DFT results

| Compound | Symmetry | Case | Theory | Remark | Result | measured |
|---|---|---|---|---|---|---|
| Sc3Hf4Zr | #25 | - | r2SCAN | - | electrons per atom (filled shells, Sc 3d) 1.9; band centre from the Fermi level (filled shells, Sc 3d) -1.05 eV; electrons per atom (filled shells, Hf 5d) 3.0; band centre from the Fermi level (filled shells, Hf 5d) -1.27 eV; electrons per atom (filled shells, Zr 4d) 3.3; band centre from the Fermi level (filled shells, Zr 4d) -1.31 eV | - |
| CuMgIn4S8 | #160 | - | r2SCAN | - | log moment slope with log volume 0.05; hydrostatic bulk modulus 75.0 GPa | - |
| Ba2YCu2CoO7 | Pmmm | - | r2SCAN+U | - | energy above hull 25 meV/atom; density 6.32 g/cm³ | - |
| Tb4RhCd | #216 | - | r2SCAN | - | nearest neighbours (Tb–Rh) 2.81 Å; nearest neighbours (Cd–Cd) 3.09 Å; nearest neighbours (Tb–Cd) 3.27 Å | - |
| Y2Ga2Sn | #127 | - | r2SCAN | - | states at the Fermi level 0.32 per eV per atom | - |
| K2AuBr2Cl2 | Cmmm | - | PBEsol | - | lowest optical phonon at the zone centre (negative if imaginary) 47.73 cm⁻¹ | - |
| Sm2CF2 | P-3m1 | - | r2SCAN | - | electrons per atom (filled shells, Sm 5d) 1.6; band centre from the valence band top (filled shells, Sm 5d) -2.66 eV; electrons per atom (filled shells, C 2p) 3.4; band centre from the valence band top (filled shells, C 2p) -0.51 eV; electrons per atom (filled shells, F 2p) 5.5; band centre from the valence band top (filled shells, F 2p) -6.46 eV | - |
| Zr5Al3C(0001) (P63/mcm) with a Ta4AlC3(0001) (P63/mmc) overlayer | - | - | r2SCAN+rVV10 | - | work of separation 4.29 J/m²; shortest distance across 2.76 Å; contact potential 0.700 eV | - |
| iron(III) vanadate | #30 | Pb_Fe, 1 of 4 replaced | HSE06 | not the ground state; doubtful: the moment doesn't fit the electron count, so bands are partly filled on this k-mesh | calculated widest gap near the Fermi level 1.828 eV; calculated gap between filled and empty levels 0.000 eV; net spin moment of the cell 14.5 μB; largest spin moment on one atom 4.217 μB | undoped FeVO4 (phase I, P-1): band gap = 2.1 eV |
| NaCaLaH6 | P3 | - | HSE06 | - | calculated least direct gap 4.49 eV; calculated band gap with spin-orbit coupling 4.06 eV | - |
| Li2PbCeCl8 | #2 | - | r2SCAN+rVV10 | - | hole mass (along c) 2.0 m_e; hole mass (at 8° from a) 8.9 m_e; hole mass (at 8° from the normal to the ac plane) 10 m_e | - |
| C8H10N2O6 | #1 | at a pressure of 1.5 GPa | HSE06+D3 | - | calculated smallest direct gap 4.505 eV | - |